First-principles data

InGaPSb (space group R3m, No. 160) | PBEsol | unit cell volume (hexagonal axes): 324.7 Å³ | number of formula units Z: 3
WMoO₆ (space group Cmmm, No. 65) | PET-OMAD-S (machine-learned potential) | unit-cell volume (48 atoms): 719.4 Å³ | volume per atom: 14.99 Å³
RuO2 (space group Pa-3) | PBEsol | volume of the conventional unit cell: 111.9 Å³ | number of formula units Z: 4
wurtzite BeTe | r²SCAN | unit cell volume (Z = 2): 90.81 Å³ | volume per atom: 22.70 Å³
K₃YF₆ (space group Fm3̄m, No. 225) | r²SCAN | cell volume (Z = 4): 795.6 Å³
MgPt₆Al (space group P4/mmm, No. 123) | HSE03+SOC | volume of the unit cell (8 atoms): 118.6 Å³
Ni₅AuCu₄Bi₂ (space group Cm, No. 8) | r²SCAN | volume of the conventional unit cell: 330.0 Å³ | number of atoms in the cell: 24
GeSb₂Te₄ (space group I4̄m2, No. 119) | rev-vdW-DF2 | unit cell volume (Z = 2): 462.0 Å³
Cr5P3 (space group I4/mcm) | r²SCAN | unit-cell volume: 385.6 Å³ | number of atoms in the cell: 32
C10H9NO2Se (space group P-1) | r²SCAN+rVV10 | unit cell volume: 443.9 Å³ | number of formula units Z: 2
InGa₃As₃Bi (space group Amm2, No. 38) | MACE-MPA-0 (machine-learned potential) | unit cell volume: 440.7 Å³ | number of atoms in the cell: 16 | volume per atom: 27.54 Å³
Cd₄Se₂STe (space group Cmmm, No. 65) | SevenNet-l3i5 (machine-learned potential) | unit cell volume (16 atoms): 386.6 Å³ | volume per atom: 24.16 Å³
Sc₂GeSnO₆ (space group R3, No. 146) | r²SCAN | cell volume (hexagonal axes): 374.5 Å³ | number of atoms in the cell: 30
ZnCr2O4 (space group Fd-3m) | B3LYP | volume of the conventional unit cell (Z = 8): 591.4 Å³ | volume per atom: 10.56 Å³
Li2MgPb (space group Fm-3m) | r²SCAN | conventional cell volume: 309.8 Å³ | number of formula units Z: 4
Zr₂C (space group P4₂/mnm, No. 136) | r²SCAN | volume of the unit cell (Z = 2): 103.2 Å³ | volume per atom: 17.20 Å³